Calculated properties

With r²SCAN+rVV10, we obtain for trigonal Sr3SeS2 [P-3m1] (for T = 300 K) a κ_L along a of 7.9 W/m-K, a lattice thermal conductivity along the b axis of 7.9 W/m-K and a phonon thermal conductivity parallel to c of 7.8 W/m-K.